According to r2SCAN, CsK2ZnH5 in I4/mcm, No. 140 has a hull distance of 14 meV per atom, a crystal binding energy relative to isolated atoms of 2.04 eV/atom and a mass per unit volume of 2.71 g cm⁻³.

According to PBEsol, ordered GaAs0.4Sb0.6 in R3m, No. 160 has a lowest optical-branch frequency at the BZ center (negative for an imaginary mode) of 34.33 cm⁻¹, a Tr(κ_L)/3 at 300 K of 16.61 W/(m K), a κ_L (⊥ c, 300 K) of 18.21 W/(m K) and a Tr(κ_L)/3 at 300 K with zero isotopic mass variance of 16.92 W/(m K).

According to r²SCAN with HSE06 band edges, Mg on Y's site in γ-Y2Si2O7 in P21/c (in the growth that favours it most) (remark: further charges may be stable) has a formation energy E_f of the defect with charge 0 for a Fermi level at the top of the valence band of 1.81 eV and a formation energy E_f of the defect with charge -1 for a Fermi level at the top of the valence band of 3.51 eV.

At the r2SCAN level, the Mössbauer hyperfine parameters of 119Sn in CoPd2Sn6 in P2_1/c, No. 14 shows an average isomer shift relative to CaSnO3 or SnO2 of 2.29 mm/s.